AgIrBr6 (C2/m)
functional: r²SCAN+rVV10
unit cell volume (16 atoms): 473.3 Å³

Ca1 O4 Sb2 (C2/m)
functional: mBEEF
remark: doubtful: it relaxed to a cell whose proportions differ from the given one's by over 8%
unit cell volume (Z = 2): 256.0 Å³

Ge1 Zn1 Zr2 (P2_1/m)
functional: r²SCAN
unit cell volume (8 atoms): 151.0 Å³

As1 B1 Ga1 N1 (P-6m2)
functional: HSE06+D3
unit cell volume (Z = 1): 66.82 Å³

Pt2Cm2O7 (Fd-3m)
functional: r²SCAN
unit cell volume: 1120 Å³
number of atoms in the cell: 88
volume per atom: 12.73 Å³

rock-salt indium monophosphide
functional: r²SCAN+D4
unit cell volume: 164.3 Å³
number of atoms in the cell: 8
volume per atom: 20.54 Å³

Be1 Cr1 Na1 Te3 (Cmcm)
functional: r²SCAN+rVV10
unit cell volume (24 atoms): 599.5 Å³
volume per atom: 24.98 Å³

Cu5 Ga1 Zr1 (P4/mmm)
functional: PBEsol
unit cell volume (7 atoms): 100.1 Å³

Cu2HgZrSe2Te2 (Fmm2)
functional: PET-OMAD-S (machine-learned potential)
unit cell volume (Z = 4): 846.3 Å³

Ca1 Cu1 Sc1 Se3 (P2_1/m)
functional: r²SCAN
unit cell volume (Z = 2): 265.1 Å³

Rh1 Sc5 (C2/m)
functional: r²SCAN+D3(BJ)
unit cell volume: 259.4 Å³
number of atoms in the cell: 12

As6 Co2 Fe3 Li5 Ru1 (Pmm2)
functional: r²SCAN
unit cell volume (Z = 1): 275.7 Å³